First-principles data

When Pb3Ga2Cl8 in C2/m is calculated with r2SCAN+rVV10, the mean Bader charge (Pb) is 1.32 e, the mean Bader charge (Ga) is 0.76 e and the mean Bader charge (Cl) is -0.68 e.

When Hf2Al4C5 in #166 is calculated with r²SCAN, the mean Bader charge (Hf) is 2.10 e, the mean Bader charge (Al) is 2.37 e and the mean Bader charge (C) is -2.74 e.

When YCuSn in Pnma is calculated with r²SCAN, the mean Bader charge (Y) is 1.63 e, the mean Bader charge (Cu) is -0.54 e and the mean Bader charge (Sn) is -1.09 e.

When C30H28Cu2N6O12 in #2 is calculated with r2SCAN+rVV10, the mean Bader charge (N) is -1.27 e, the mean Bader charge (H) is 0.25 e, the mean Bader charge (Cu) is 1.18 e, the mean Bader charge (C) is 0.44 e and the mean Bader charge (O) is -1.25 e.

We ran r2SCAN+rVV10 on K2PdVS4 in #70 and found that its mean Bader charge (K) is 0.84 e, its mean Bader charge (Pd) is 0.13 e, its mean Bader charge (V) is 1.53 e and its mean Bader charge (S) is -0.83 e.

When TcI4 (technetium tetraiodide) in #13 is calculated with r2SCAN+rVV10, the mean Bader charge (Tc) is 0.96 e and the mean Bader charge (I) is -0.24 e.

We ran r²SCAN on SrAu2Ga5 in #71 and found that its mean Bader charge (Sr) is 1.43 e, its mean Bader charge (Au) is -1.14 e and its mean Bader charge (Ga) is 0.17 e.

When ZrCrAs2 in #164 is calculated with r²SCAN, the mean Bader charge (Zr) is 1.64 e, the mean Bader charge (Cr) is 0.98 e and the mean Bader charge (As) is -1.31 e.

We ran r2SCAN+rVV10 on C15H8Br2N2 in #2 and found that its mean Bader charge (C) is 0.12 e, its mean Bader charge (H) is 0.09 e, its mean Bader charge (N) is -1.14 e and its mean Bader charge (Br) is -0.07 e.

When Ba2Pd6GaAl in #166 is calculated with r²SCAN, the mean Bader charge (Ba) is 1.33 e, the mean Bader charge (Pd) is -0.80 e, the mean Bader charge (Ga) is 0.32 e and the mean Bader charge (Al) is 1.83 e.

When TmAl3(BO3)4 in R32 is calculated with r²SCAN, the mean Bader charge (Tm) is 2.29 e, the mean Bader charge (Al) is 2.61 e, the mean Bader charge (B) is 2.43 e and the mean Bader charge (O) is -1.65 e.

When C16H22N2O4S in #1 is calculated with r2SCAN+rVV10, the mean Bader charge (C) is 0.35 e, the mean Bader charge (H) is 0.07 e, the mean Bader charge (O) is -1.20 e, the mean Bader charge (N) is -1.28 e and the mean Bader charge (S) is 0.29 e.

We ran r²SCAN on La2Ir3PtSi4 in P-4m2 and found that its mean Bader charge (La) is 1.61 e, its mean Bader charge (Ir) is -1.72 e, its mean Bader charge (Pt) is -1.16 e and its mean Bader charge (Si) is 0.77 e.

When TlRuTeO6 in P312 is calculated with r²SCAN, the mean Bader charge (Tl) is 0.91 e, the mean Bader charge (Ru) is 2.11 e, the mean Bader charge (Te) is 3.33 e and the mean Bader charge (O) is -1.06 e.

We ran r²SCAN on Ti4AsSe5 in C2/m and found that its mean Bader charge (Ti) is 1.60 e, its mean Bader charge (As) is -1.51 e and its mean Bader charge (Se) is -0.98 e.

When YMg2ZnSn2 in Pmc21 is calculated with r²SCAN, the mean Bader charge (Y) is 1.56 e, the mean Bader charge (Mg) is 1.44 e, the mean Bader charge (Zn) is -0.24 e and the mean Bader charge (Sn) is -2.10 e.

We ran r²SCAN on In3Ga4Sn in #59 and found that its mean Bader charge (In) is 0.14 e, its mean Bader charge (Ga) is -0.14 e and its mean Bader charge (Sn) is 0.13 e.

We ran r²SCAN on Ti3Ni7As4 in #12 and found that its mean Bader charge (Ti) is 1.48 e, its mean Bader charge (Ni) is -0.19 e and its mean Bader charge (As) is -0.78 e.

We ran r2SCAN+U on FeZrTaO6 in P42nm and found that its mean Bader charge (Fe) is 1.99 e, its mean Bader charge (Zr) is 2.71 e, its mean Bader charge (Ta) is 3.05 e and its mean Bader charge (O) is -1.29 e.

When ScHf in #59 is calculated with r²SCAN, the mean Bader charge (Sc) is 1.07 e and the mean Bader charge (Hf) is -1.07 e.

When Ta5Ru6Rh in #71 is calculated with r²SCAN, the mean Bader charge (Ta) is 1.35 e, the mean Bader charge (Ru) is -1.02 e and the mean Bader charge (Rh) is -0.62 e.

We ran r2SCAN+U on LiAgCo2F8 in Cmmm and found that its mean Bader charge (Li) is 0.93 e, its mean Bader charge (Ag) is 1.05 e, its mean Bader charge (Co) is 1.90 e and its mean Bader charge (F) is -0.72 e.

When LaIrPtGe2 in #129 is calculated with r²SCAN, the mean Bader charge (La) is 1.65 e, the mean Bader charge (Ir) is -0.88 e, the mean Bader charge (Pt) is -1.32 e and the mean Bader charge (Ge) is 0.28 e.

When SrY8 in #69 is calculated with r²SCAN, the mean Bader charge (Sr) is 0.96 e and the mean Bader charge (Y) is -0.04 e.